DFT (r2SCAN) gives Ta2Ni4Zn3 in P-3m1 a reflectance (450 nm) of 50 %, a reflectance (550 nm) of 51 %, a reflectance (633 nm) of 51 % and a reflectance (650 nm) of 50 %.
r²SCAN+rVV10 predicts that the (100) surface of BaPo in Fm-3m has a surface ionization energy of 4.39 eV.